Computed values

Formula  Space group  Theory  σ_abs/V for a small spherical nanoparticle in water at λ = 400–700 nm [μm²/μm³]  σ_abs/V for a small spherical nanoparticle in water at λ = 700–1350 nm [μm²/μm³]
MgAu4Zn2Sn  R-3m  r2SCAN  10  1.7
Y2TiIr4Si3  P-4m2  r2SCAN  11  5.8
BaAlSi  Pnma  r2SCAN  14  7.4
Zr6ZnIn  Pm-3  r2SCAN  15  3.6
K8PbTe6  I-42m  r²SCAN+rVV10  6.2  13
La2Pd5Zn4  Fmmm  r2SCAN  20  4.6
Ag2Al3  R-3m  r2SCAN  8.7  1.9
Pd2Cu2Al3  R-3m  r2SCAN  26  3.3
YRu2Si2  I4/mmm  r2SCAN  18  8.4
Y4ScAg5  P4/mmm  r2SCAN  33  7.9
Sc4NSe3  Cmmm  r2SCAN  19  11
Pd2Sn  P63/mmc  r2SCAN  24  5.6
TaNb6Rh  Amm2  r2SCAN  12  3.3
AmZnPO  R-3m  r2SCAN  4.4  8.5
ordered Sc2Ga2.5Al0.5  P4/m  r2SCAN  14  5.6
Ni2CuGa2  P4/mbm  r2SCAN  15  8.4
La2AgAuSi2  P-6m2  r2SCAN  17  5.4
Pd5SnBi  P4/mmm  r2SCAN  19  4.0
Nb2VSi6  C222  r2SCAN  7.5  3.0
PrAl2Si2  P-3m1  r2SCAN  11  7.1
Ag4Bi3InS8  R-3m  r2SCAN  4.8  0.14
LaAgInGa2  I-4m2  r2SCAN  13  5.2
MgNbMn4  F-43m  r2SCAN  13  3.3
Pd8Pt2In  C2/m  r2SCAN  16  2.9